First-principles data

## monoclinic Ba2SrTc2N6 (C2/m)
r²SCAN results
energy above the hull (EAH): 8 meV/atom
atomisation energy per atom: 5.02 eV per atom
theoretical density: 5.06 g cm⁻³